Calculated properties

With r2SCAN+rVV10, we obtain for orthorhombic Cu₅Nb (Cmmm, #65) a volume of the unit cell of 150.5 Å³, a number of atoms in the cell of 12 and a volume per atom of 12.54 Å³.
With r2SCAN, we obtain for SrCu2Se2 (Pnma) a unit cell volume of 407.4 Å³ and a number of atoms in the cell of 20.
Calculations on monoclinic PbLi₂GeSe₃S (Cm, #8) with PET-OMat-S (machine-learned potential) yield a cell volume V of 387.0 Å³, a number of formula units Z of 2 and a volume per atom of 24.19 Å³.
With r2SCAN, we obtain for Y3Cu2Ga3 (Cmcm) a volume of the unit cell of 641.6 Å³ and a number of atoms in the cell of 32.
With PBEsol, we obtain for tetragonal SnCu₃Te₄ (I4̄2m, #121) a unit cell volume of 430.1 Å³ and a number of atoms in the cell of 16.
Calculations on 4H-SiC (P6₃mc, #186) with optB88-vdW yield a conventional cell volume of 84.00 Å³ and a number of formula units Z of 4.
Calculations on monoclinic Hf₂PbBaO₆ (Cm, #8) with HISS yield a volume of the unit cell (20 atoms) of 314.3 Å³ and a volume per atom of 15.71 Å³.
With PBEsol, we obtain for orthorhombic Ga₃Fe₅ (Cmmm, #65) a unit cell volume (Z = 2) of 189.5 Å³.